TlAgBiF6 [Cmmm, no. 65]
functional: GW (G0W0 from HSE06)
calculated bandgap: 4.23 eV

HfZrO4 [Pc], Mg on Hf's site next to Sr on Hf's site, an ordered alloy
functional: HSE06 hybrid DFT
remark: the host may rearrange around Mg_Hf–Sr_Hf(-2)
metastable (-2/-1) level relative to the valence band maximum: 0.97 eV
metastable (-2/-1) level's depth below the conduction band minimum: 4.61 eV
metastable (-3/-2) level relative to the valence band maximum: 2.25 eV
metastable (-3/-2) level's depth below the conduction band minimum: 3.33 eV

Ca5In3 [P-62m, no. 189]
functional: r2SCAN meta-GGA
interband ε_2 at 0.5 eV: 45
interband ε_2 at 0.75 eV: 53
interband ε_2 at 1 eV: 38
interband ε_2 at 1.25 eV: 22
interband ε_2 at 1.5 eV: 19
interband ε_2 at 2 eV: 9.3

RhPdZn6 [Fmmm, no. 69]
functional: r2SCAN meta-GGA
Re ε_r at 633 nm wavelength: -14
optical dielectric constant (imaginary part, 633 nm): 14

Ag3O [P-31m, no. 162]
functional: r²SCAN with spin–orbit coupling
remark: The undoped crystal's own electrons and holes change the coefficient by 10 μV/K or more up to 10²¹ per cm³ at 300 K, up to 10²¹ at 600 K and up to 10²¹ at 900 K, and the second set's often at heavier doping and lower temperature too. Those values, of which some even have their sign reversed, hang on the overlap, and on giving electrons and holes the same relaxation time. r2SCAN can close a real gap. HSE06 gives these bands no gap
intrinsic Seebeck coefficient at room temperature with DOS scattering: -38 μV K⁻¹
intrinsic Seebeck coefficient at 600 K with DOS scattering: -75 μV K⁻¹
intrinsic Seebeck coefficient at 900 K with DOS scattering: -86 μV K⁻¹

ordered Zr0.5Ti0.5Ag2 [P4/mmm, no. 123]
functional: r2SCAN meta-GGA
Zr 4d partial density of states at the Fermi level per eV per Zr atom: 0.63
Ti 3d partial density of states at the Fermi level per eV per Ti atom: 0.89
Ag 4d partial density of states at the Fermi level per eV per Ag atom: 0.028

antifluorite Mg2Ge [Fm-3m, no. 225]
functional: r2SCAN meta-GGA
peak center of the strongest Raman line: 262 cm^-1
% of total integrated Raman intensity in the dominant peak: 100
scattering efficiency of the most intense Raman band: 130 ×10⁻⁹ per cm per sr
combined scattering efficiency of all Raman-active modes: 130 ×10⁻⁹ per cm per sr
mean ε_∞: 13.03
observed: electronic permittivity 13.9

Ag2CoV2S6 [C2/m]
functional: r2SCAN meta-GGA
modulus of elasticity in shear: 19.6 GPa
modulus of elasticity: 53.2 GPa
ν: 0.36
mass density: 4.44 g/cm³
K: 55.3 GPa
A^U: 15